* hexagonal diamond silicon, Cu interstitial, under the most favorable growth conditions for the defect: r2SCAN with HSE06 band edges formation energy with the Fermi level at midgap 1.71 eV